Simulation summary

Calculations on K2CeTeO6 (Fm-3m, #225) with r2SCAN yield a rate of change of the band gap with pressure of 43.5 meV/GPa, a computed derivative of the band gap with respect to ln V of -6.04 eV, a computed direct-gap volume deformation potential aV of -6.04 eV and a bulk modulus of 139 GPa.
With r2SCAN, we obtain for Cu3Al (P63/mmc, #194) a Re εr at 633 nm wavelength of -13 and an ε2 at 633 nm of 4.5.